{"formula": "CaHfSi2O7", "sg": "C2, monoclinic", "case": "evaluated at temperature T = 300 K", "xc": "r²SCAN", "lattice thermal conductivity (k_L) [W/m-K]": 3.0, "lattice thermal conductivity κ_pure of isotopically pure material [W/m-K]": 3.0, "lattice thermal conductivity including grain-boundary scattering (100 nm grains) [W/m-K]": 2.4, "phonon thermal diffusivity [mm²/s]": 1.3, "heat capacity at constant volume (C_v) [MJ/(m³ K)]": 2.27, "heat-capacity-weighted phonon–phonon linewidth in per cent of frequency": 3.8}
{"formula": "MgTi4S8", "sg": "R-3m, rhombohedral", "case": "sulfur-site phosphorus (P_S) (3-fold site), 1 of 32 replaced", "xc": "LDA", "remark": "doubtful: it includes the strain energy of another functional's geometry", "energy of substitution [eV]": 2.08}
{"formula": "Tl2ZnSnO6", "sg": "Pna21", "case": "no spin", "xc": "r²SCAN", "formation energy from the elements [eV per atom]": -1.21}
{"formula": "InSbS", "sg": "Cm, monoclinic", "case": "evaluated at temperature T = 300 K", "xc": "r2SCAN+rVV10", "lattice contribution to the thermal conductivity along a within one grain of size 100 nm [W/m-K]": 1.9, "lattice thermal conductivity κ_L of an individual 100 nm crystallite along the b axis [W/m-K]": 4.1, "κ_L along c in a single 100 nm grain [W/m-K]": 1.1}